Simulation summary

Crystal; Symmetry; Method; Remark; Total spin moment [μB/formula unit]
FeIr3; I4/mmm; PBEsol; -; 2.58
AgZn2AlSe4; I-42m; HSE06; -; 0.00
Tl2U2SnTe6; C2/m; r2SCAN+rVV10; -; 4.00
Mn2HfWO8; Cmmm; HSEsol; not the ground state; 8.00
shandite-type Rh3Tl2S2; -; r2SCAN+rVV10; -; 0.00
MoWIn2O8; P-1; PBEsol; another spin order may be lower; 1.11
Ba2MnCoO6; P-3m1; WC; another spin order may be lower; 2.0
BaPb2Sb; P4/mmm; r2SCAN+rVV10; -; 0.00
Tl3BO3; P63/m; r2SCAN; -; 0.00
CsBi2ClF6; Amm2; r2SCAN+rVV10; -; 0.00
perovskite scandium chromite; -; HISS; not the ground state; 3.0
GdYC4; Cmmm; r2SCAN; -; 0.00
ZnSnSbP; I212121; r2SCAN; -; 0.00
Ba8Sr23NiO32; Pmmm; r2SCAN; -; 0.00
HfFeAl5; P4/mmm; r2SCAN; -; 0.00
ZrCr3N4; Cmmm; HSE03; not the ground state; 8.50